Al2HfTi (No. 123) by optB88-vdW → cell volume V 70.17 Å³, number of formula units Z 1
BrInO3Te (No. 14) by r2SCAN+rVV10 → cell volume V 413.8 Å³, number of formula units Z 4, volume per atom 17.24 Å³
AsO10PTa2 (No. 115) by SevenNet-0 (machine-learned potential) → cell volume V 178.8 Å³, number of atoms in the cell 14
AsBiGaIn (No. 160) by DFT (PBE) → cell volume V (hexagonal axes) 375.8 Å³, number of atoms in the cell 12